1. C2 Mg2 Th1 in P-3m1, trigonal: HSE06+D3 electronic permittivity 11.86, lowest optical vibration at Γ 154 cm⁻¹, highest vibration at Γ, with the longitudinal shift 579 cm⁻¹
2. Br3 Cl3 Cs2 Ge2 in P1, triclinic: r2SCAN+rVV10 calculated least direct gap 3.67 eV